Simulation summary

Crystal & Symmetry & Method & Result \\
\hline
Ir1 La1 Si3 & I4mm & r2SCAN meta-GGA & unit cell volume (10 atoms) 181.4 Å³ \\
Fe1 O4 Re1 & Immm & r2SCAN meta-GGA & cell volume 255.6 Å³; number of formula units Z 4; volume per atom 10.65 Å³ \\
Ag3 Al3 Co1 & R3m & EAM (force field) & conventional cell volume (hexagonal axes) 335.0 Å³; number of formula units Z 3; volume per atom 15.95 Å³ \\
Li2Mn2Si2O7 & Ama2 & r²SCAN+U+rVV10 & cell volume V (52 atoms) 601.6 Å³ \\
Al1 Mn1 Pt1 & P63/mmc & MACE-MPA-0 (machine-learned potential) & cell volume (6 atoms) 88.63 Å³; volume per atom 14.77 Å³ \\
Mg2 P1 Rb2 Sb1 & P4mm & vdW-DF-C09 & unit-cell volume 177.8 Å³; number of formula units Z 1; volume per atom 29.63 Å³ \\
MoPt5 & P-62m & DFT (PBEsol) & volume of the conventional unit cell 90.03 Å³; number of formula units Z 1 \\
Cu12 Ir1 Ni1 & P-1 & DFT (PBEsol) & unit-cell volume (14 atoms) 160.8 Å³ \\